Simulation summary

Crystal & Space group & Case & experimental value & Functional & Remark & Result \\
\hline
intermetallic InTiGa₂ & #123 & - & - & PBEsol+DMFT & - & Sommerfeld coefficient γ 6.324 mJ/(mol K²) \\
SrRu2GeP & I4mm & - & - & DFT-r2SCAN & - & convex hull distance ΔE_hull 0.0 meV atom⁻¹; energy of cohesion 5.14 eV atom⁻¹; D(E_F) 0.42 per eV per atom; bare Sommerfeld coefficient 5.00 mJ/(mol K²); mass density 7.08 g/cm³ \\
intermetallic La₃Au₃Zn₈ & #71 & - & - & DFT-r2SCAN & - & convex hull distance ΔE_hull 50 meV atom⁻¹; energy of cohesion 2.91 eV atom⁻¹; D(E_F) 0.51 per eV per atom; bare Sommerfeld coefficient 16.8 mJ/(mol K²); mass density 9.22 g/cm³; E_form (SOC) -0.497 eV atom⁻¹ \\
NbTaCaBaO₆ & #216 & [001] axis strained uniaxially by +3% & - & PBEsol+DMFT & - & Sommerfeld coefficient γ 9.11 mJ/(mol K²) \\
barium hafnium rhenium nitride Ba₂HfReN₅ & #62 & - & - & PET-MAD, harmonic, on a structure that the potential relaxed and DFT didn't & - & first phononic band gap edge ratio from a machine-learned interatomic potential (upper/lower, 1 when there is no gap) 1.22; zero-point vibrational energy (ZPVE) from a machine-learning interatomic potential 62.4 meV atom⁻¹; MLIP vibrational entropy S_vib at 298 K 225.9 J/(mol K) \\
Cu₃SeS₂ & #44 & - & - & r2SCAN, harmonic & - & ratio of the frequencies just above and just below the lowest phonon gap in r2SCAN (1 for a gapless spectrum) 1.03; zero-point energy E_ZP from r2SCAN phonons 34.3 meV atom⁻¹; lattice vibrational entropy (r2SCAN, T = 298 K) 199.2 J/(mol K) \\
intermetallic FeNi & #194 & - & FeNi (tetrataenite, P4/mmm): density = 8.275 g/cm³ (calculated from cell) & DFT-r2SCAN & - & convex hull distance ΔE_hull 116 meV atom⁻¹; energy of cohesion 4.65 eV atom⁻¹; D(E_F) 0.93 per eV per atom; bare Sommerfeld coefficient 4.38 mJ/(mol K²); mass density 8.48 g/cm³ \\
FeTe3 & P21/m & - & - & PBEsol+DMFT & - & Sommerfeld coefficient γ 11.836 mJ/(mol K²) \\
intermetallic CrIr₃ & #221 & - & - & PBEsol+DMFT & - & Sommerfeld coefficient γ 17.544 mJ/(mol K²) \\
Rh₂BaGeAs & #107 & -1.5% (001) biaxial strain & - & PBEsol+DMFT & - & Sommerfeld coefficient γ 5.495 mJ/(mol K²) \\
Sc4HfNbCo6 & I4/mmm & - & - & PBEsol+DMFT & - & Sommerfeld coefficient γ 53.84 mJ/(mol K²) \\
lithium silver germanide LiAg₂Ge & #225 & - & - & DFT-r2SCAN & - & convex hull distance ΔE_hull 48 meV atom⁻¹; energy of cohesion 2.91 eV atom⁻¹; D(E_F) 0.24 per eV per atom; bare Sommerfeld coefficient 2.28 mJ/(mol K²); mass density 7.62 g/cm³ \\
tungsten gallium silicide W₂GaSi₃ & #99 & - & - & DFT-r2SCAN & - & convex hull distance ΔE_hull 64 meV atom⁻¹; energy of cohesion 5.65 eV atom⁻¹; D(E_F) 0.30 per eV per atom; bare Sommerfeld coefficient 4.26 mJ/(mol K²); mass density 10.42 g/cm³; E_form (SOC) -0.171 eV atom⁻¹ \\
NiSrGeN & #129 & (1 0 0) facet, slab thickness = 5.6 Å & - & PBEsol+DMFT & - & Sommerfeld coefficient γ 6.388 mJ/(mol K²) \\
intermetallic Pt₃PdNi₄ & #99 & - & - & PBEsol+DMFT & - & Sommerfeld coefficient γ 61.952 mJ/(mol K²) \\
cesium thorium plutonium sulfide Cs₂ThPuS₄ & #10 & - & - & r2SCAN+rVV10 & - & convex hull distance ΔE_hull 26 meV atom⁻¹; energy of cohesion 4.96 eV atom⁻¹; D(E_F) 0.40 per eV per atom; bare Sommerfeld coefficient 7.52 mJ/(mol K²); mass density 5.93 g/cm³; E_form (SOC) -1.954 eV atom⁻¹ \\
intermetallic MnRu₂Li & #166 & pressurized to 9 GPa & - & PBEsol+DMFT & - & Sommerfeld coefficient γ 18.996 mJ/(mol K²) \\
amorphous indium hafnium oxide (Hf/(In+Hf) = 0.26) & - & - & - & r2SCAN+rVV10 & a learned potential made the glass & S_vib(300 K) 2.67 k_B per atom; zero-point energy 61.5 meV atom⁻¹ \\
Ag₃SbTe₄ & #31 & - & - & r2SCAN+rVV10 & - & convex hull distance ΔE_hull 83 meV atom⁻¹; energy of cohesion 2.79 eV atom⁻¹; D(E_F) 0.03 per eV per atom; bare Sommerfeld coefficient 0.56 mJ/(mol K²); mass density 6.12 g/cm³; E_form (SOC) -0.002 eV atom⁻¹ \\
quadruple perovskite Mn₄Cu₃SmO₁₂ & #204 & - & - & r2SCAN+U & - & convex hull distance ΔE_hull 0.0 meV atom⁻¹; D(E_F) 0.14 per eV per atom; bare Sommerfeld coefficient 6.8 mJ/(mol K²); mass density 6.48 g/cm³; total magnetic moment without the 4f contribution 10.00 μB per formula unit \\
Cu3CrS4 & P-43m & - & - & DFT-r2SCAN & - & C_V at 50 K 45.6 J/(mol K); C_V at 100 K 99.2 J/(mol K); C_V at 200 K 157.6 J/(mol K); C_V at 298 K 177.6 J/(mol K); C_V at 600 K 193.6 J/(mol K); C_V at 1000 K 197.6 J/(mol K) \\
calcium cobalt rhodium germanide CaCoRhGe₂ & #119 & - & - & DFT-r2SCAN & - & convex hull distance ΔE_hull 24 meV atom⁻¹; energy of cohesion 4.61 eV atom⁻¹; D(E_F) 0.31 per eV per atom; bare Sommerfeld coefficient 3.70 mJ/(mol K²); mass density 6.78 g/cm³ \\
Pd7Pt3Cu2 & P2/m & - & - & DFT-r2SCAN & - & convex hull distance ΔE_hull 94 meV atom⁻¹; energy of cohesion 4.45 eV atom⁻¹; D(E_F) 1.23 per eV per atom; bare Sommerfeld coefficient 34.8 mJ/(mol K²); mass density 13.71 g/cm³; E_form (SOC) 0.014 eV atom⁻¹ \\
intermetallic MgAg₂ZnIn & #156 & - & - & DFT-r2SCAN & - & convex hull distance ΔE_hull 46 meV atom⁻¹; energy of cohesion 2.35 eV atom⁻¹; D(E_F) 0.25 per eV per atom; bare Sommerfeld coefficient 2.90 mJ/(mol K²); mass density 7.12 g/cm³ \\
HfInSbO₆ & #163 & - & - & DFT-r2SCAN & - & vibrational entropy at 50 K 11.7 J/(mol K); vibrational entropy at 100 K 43.2 J/(mol K); vibrational entropy at 200 K 110.7 J/(mol K); vibrational entropy at 298 K 171.0 J/(mol K); vibrational entropy at 600 K 304.2 J/(mol K); vibrational entropy at 1000 K 414.0 J/(mol K) \\
cesium thallium manganese chloride Cs₃TlMn₂Cl₉ & #164 & - & - & r2SCAN+U+rVV10 & - & convex hull distance ΔE_hull 27 meV atom⁻¹; D(E_F) 0.11 per eV per atom; bare Sommerfeld coefficient 4.1 mJ/(mol K²); mass density 4.03 g/cm³; E_form (SOC) -1.807 eV atom⁻¹ \\
silver chromium oxide AgCrO₄ & #63 & - & - & DFT-r2SCAN & - & convex hull distance ΔE_hull 53 meV atom⁻¹; energy of cohesion 4.17 eV atom⁻¹; D(E_F) 0.07 per eV per atom; bare Sommerfeld coefficient 0.96 mJ/(mol K²); mass density 4.43 g/cm³ \\
lanthanum yttrium selenide La₂Y₃Se₄ & #71 & - & - & r2SCAN+rVV10 & - & convex hull distance ΔE_hull 96 meV atom⁻¹; energy of cohesion 5.42 eV atom⁻¹; D(E_F) 0.58 per eV per atom; bare Sommerfeld coefficient 12.33 mJ/(mol K²); mass density 5.86 g/cm³ \\
intermetallic NbPt₂ & #71 & +0.8% (001) biaxial strain & - & PBEsol+DMFT & - & Sommerfeld coefficient γ 4.224 mJ/(mol K²) \\
amorphous tin germanium zinc oxide (Ge/(Sn+Ge+Zn) = 0.14, Zn/(Sn+Ge+Zn) = 0.06) & - & - & - & r2SCAN+rVV10 & a learned potential made the glass & S_vib(300 K) 2.35 k_B per atom; zero-point energy 70.0 meV atom⁻¹ \\
TiCrAsO₆ & #163 & - & - & r2SCAN+U & - & vibrational entropy at 50 K 2.7 J/(mol K); vibrational entropy at 100 K 18.9 J/(mol K); vibrational entropy at 200 K 71.1 J/(mol K); vibrational entropy at 298 K 125.1 J/(mol K); vibrational entropy at 600 K 252.9 J/(mol K); vibrational entropy at 1000 K 360.9 J/(mol K) \\
MgCa₂BaSi₂O₈ & #147 & - & - & DFT-r2SCAN & - & vibrational entropy at 50 K 17 J/(mol K); vibrational entropy at 100 K 64 J/(mol K); vibrational entropy at 200 K 171 J/(mol K); vibrational entropy at 298 K 262 J/(mol K); vibrational entropy at 600 K 462 J/(mol K); vibrational entropy at 1000 K 629 J/(mol K) \\